Computed values

| Compound | Symmetry | System | Theory | Remark | Result |
|---|---|---|---|---|---|
| K2NaGaP2 | Ibam | - | r²SCAN and r²SCAN+rVV10 | - | ε∞ 5.75; lattice contribution to the static dielectric constant 5.01; refractive index n 2.40; optical anisotropy Δn 0.358; electronic zero-frequency reflectivity R(0) 0.169; electronic polarisability 21.8 Å³ per formula unit |
| La2Si2O7 | P1 | N substituting for O (site 11 of 14), 1 in 28 | HSE06 hybrid DFT | doubtful | calculated largest gap near EF 2.849 eV |
| ScAg₃As₂O₈ | C2/m | ε_[010] = +3%, uniaxial | r2SCAN meta-GGA | - | volume 14 Å³ per atom |
| CuAgSn₂N₂O₂ | Pm | cell parameters taken from CuAgGe₂N₂O₂ | r2SCAN meta-GGA | without LO-TO splitting | highest Γ-point phonon frequency 802 cm-1 |
| ScZrSe₃ (scandium zirconium selenide) | P6̄c2 | - | DFT (PBEsol) | - | bulk modulus B0 47 GPa |
| Ir₂Rh₃Ag intermetallic | P3m1 | ε_[0001] = -0.75%, uniaxial | DFT (PBEsol) | - | calculated energy band gap 0.0 eV |
| CaTiPb₂O₆ (calcium titanium lead oxide) | F4̄3m | cell parameters taken from SrTiPb₂O₆ | PBEsol+U | - | calculated energy band gap 1.7 eV |
| SnHPO₃ | Cc | - | r²SCAN+rVV10 | - | Sn phonon band center 119 cm-1; H phonon band center 1434 cm-1; P phonon band center 580 cm-1; O phonon band center 475 cm-1 |
| BaY₂ZnS₅ (barium yttrium zinc sulfide) | I4/mcm | - | r2SCAN meta-GGA | - | bulk modulus B0 72 GPa |
| Li₃Pt₂Si (lithium platinum silicide) | I4₁/amd | - | r2SCAN meta-GGA | - | platinum 5d occupation number per atom 9.2; normalized first moment of the occupied Pt 5d projected density of states about EF -3.56 eV; silicon 3p occupation number per atom 3.2; normalized first moment of the occupied Si 3p projected density of states about EF -3.95 eV |
| Cr3Sb(PO4)4 | Pm | - | r²SCAN+U | - | B/G ratio 1.71; longitudinal speed of sound 5.41 km/s; speed of sound (transverse waves) 3.10 km/s; average speed of sound 3.44 km/s; characteristic Debye temperature Θ 454 K; lower limit of lattice thermal conductivity 1.3 W m-1 K-1 |
| Mg₂Cu₄Au₃ intermetallic | C2/m | - | r2SCAN meta-GGA | - | real part of the dielectric function at 633 nm -14; imaginary relative permittivity (2nk) at 633 nm 6.1 |
| Ca₃InO (calcium indium oxide) | Pm3̄m | at 6 GPa | DFT (PBEsol) | - | D(E) averaged from about 0.2 eV below to about 0.2 eV above EF 0.741 states/eV per atom; polarization-averaged intraband plasma energy 3.556 eV; product of resistivity and electron mean free path, averaged over directions 15.47 10⁻¹⁶ Ω m² |
| CaPdO₃ (calcium palladium oxide) | Cmcm | - | r2SCAN meta-GGA | - | energy above the hull (EAH) 8 meV atom⁻¹; cohesive energy per atom 4.62 eV atom⁻¹; mass density 5.76 g/cc |
| Mg₃Nb₂O₈ (magnesium niobium oxide) | Cmce | Nb-on-Mg antisite defect, 4a (0, 0, 0) | HSE06 hybrid DFT | - | (0/−) defect level above the top of the valence band 5.08 eV; (0/−) defect level below the bottom of the conduction band 1.03 eV; (−/2−) defect level above the top of the valence band 5.26 eV; (−/2−) defect level below the bottom of the conduction band 0.85 eV; (2−/3−) defect level above the top of the valence band 5.72 eV; (2−/3−) defect level below the bottom of the conduction band 0.39 eV |
| PtS (platinum sulfide) | P4₂/m | Cl-on-S substitution, growth conditions most conducive to defect formation | r²SCAN with HSE06 band edges | - | defect formation enthalpy with the Fermi energy at midgap 1.29 eV |